First-principles data

r²SCAN+rVV10 run on amorphous Ge34Se35Si31 (remark: a learned potential made the glass; this method failed its lab check; its conductivities tend to be low) finished: Allen-Feldman thermal conductivity (100 K) = 0.201 W/(m K), Allen-Feldman thermal conductivity (150 K) = 0.223 W/(m K), Allen-Feldman thermal conductivity (200 K) = 0.233 W/(m K), Allen-Feldman thermal conductivity (250 K) = 0.238 W/(m K), Allen-Feldman thermal conductivity (400 K) = 0.244 W/(m K), Allen-Feldman thermal conductivity (500 K) = 0.246 W/(m K)
r²SCAN+rVV10 run on amorphous Si0.52Al0.28B0.2O1.76 (remark: a learned potential made the glass; this method failed its lab check; its conductivities tend to be low) finished: Allen-Feldman thermal conductivity (600 K) = 1.06 W/(m K)
r²SCAN+rVV10 run on amorphous Se0.5Te0.5 (remark: a learned potential made the glass; this method failed its lab check; its conductivities tend to be low) finished: Allen-Feldman thermal conductivity (600 K) = 0.143 W/(m K)
r²SCAN+rVV10 run on amorphous B–N–H (68 at.% B, 5 at.% N and 27 at.% H, 1.881 g/cc) (remark: a learned potential made the glass; the alloy has partly unmixed; this method failed its lab check; its conductivities tend to be low) finished: Allen-Feldman thermal conductivity (600 K) = 1.24 W/(m K)
r²SCAN+rVV10 run on amorphous Al86Mg14 oxide (remark: a learned potential made the glass; this method failed its lab check; its conductivities tend to be low) finished: Allen-Feldman thermal conductivity (100 K) = 0.586 W/(m K), Allen-Feldman thermal conductivity (150 K) = 0.936 W/(m K), Allen-Feldman thermal conductivity (200 K) = 1.20 W/(m K), Allen-Feldman thermal conductivity (250 K) = 1.40 W/(m K), Allen-Feldman thermal conductivity (400 K) = 1.72 W/(m K), Allen-Feldman thermal conductivity (500 K) = 1.82 W/(m K)
r²SCAN+rVV10 run on amorphous In0.75Hf0.2Ga0.05O1.6 (remark: a learned potential made the glass; this method failed its lab check; its conductivities tend to be low) finished: Allen-Feldman thermal conductivity (100 K) = 0.447 W/(m K), Allen-Feldman thermal conductivity (150 K) = 0.592 W/(m K), Allen-Feldman thermal conductivity (200 K) = 0.693 W/(m K), Allen-Feldman thermal conductivity (250 K) = 0.763 W/(m K), Allen-Feldman thermal conductivity (400 K) = 0.870 W/(m K), Allen-Feldman thermal conductivity (500 K) = 0.901 W/(m K)
r²SCAN+rVV10 run on amorphous Ge32Se28Te40 (remark: a learned potential made the glass; this method failed its lab check; its conductivities tend to be low) finished: Allen-Feldman thermal conductivity (600 K) = 0.133 W/(m K)
r²SCAN+rVV10 run on amorphous B–C–N–H (19 at.% B, 61 at.% C, 8 at.% N and 12 at.% H, 2.647 g/cc) (remark: a learned potential made the glass; the glass is under strong stress; this method failed its lab check; its conductivities tend to be low) finished: Allen-Feldman thermal conductivity (600 K) = 2.76 W/(m K)
r²SCAN+rVV10 run on amorphous Ti0.46Nb0.32Ta0.22O2.27 (remark: a learned potential made the glass; this method failed its lab check; its conductivities tend to be low) finished: Allen-Feldman thermal conductivity (100 K) = 0.416 W/(m K), Allen-Feldman thermal conductivity (150 K) = 0.586 W/(m K), Allen-Feldman thermal conductivity (200 K) = 0.709 W/(m K), Allen-Feldman thermal conductivity (250 K) = 0.799 W/(m K), Allen-Feldman thermal conductivity (400 K) = 0.950 W/(m K), Allen-Feldman thermal conductivity (500 K) = 1.00 W/(m K)
r²SCAN+rVV10 run on amorphous Ga55In23Zn22 oxide (remark: a learned potential made the glass; this method failed its lab check; its conductivities tend to be low) finished: Allen-Feldman thermal conductivity (600 K) = 0.897 W/(m K)
r²SCAN+rVV10 run on amorphous Si45N21C18H16 at 2.093 g/cm³ (remark: a learned potential made the glass; this method failed its lab check; its conductivities tend to be low) finished: Allen-Feldman thermal conductivity (600 K) = 0.869 W/(m K)
r²SCAN+rVV10 run on amorphous La0.53Zr0.4Ge0.07O1.735 (remark: a learned potential made the glass; this method failed its lab check; its conductivities tend to be low) finished: Allen-Feldman thermal conductivity (600 K) = 0.869 W/(m K)